First-principles data

[MACE-MPA-0 (machine-learned potential)] Be2ZnCdS4 (Pm): cell volume (8 atoms) = 145.8 Å³